DFT results

Crystal  Space group  Method  Bulk modulus [GPa]  measured
ordered PtSn₀.₅Ge₀.₅  Pmmn  r²SCAN  154  -
Mg2TiTaN4  P2/m  GGA-PBEsol  220  -
In₃SbO₇  Cmcm  r²SCAN  181  -
V₅W₄S  Amm2  GGA-PBEsol  244  -
La2Ti4O11  C2/c  r²SCAN  144  -
MgO  -  PET-OMat-S (machine-learned potential)  153  bulk modulus = 162 GPa (300 K)
Y₃Sc₃CoIn₂  P6̄2m  r²SCAN  64  -
ordered LaTe₂Se₀.₅S₀.₅  Amm2  r²SCAN+rVV10  48  -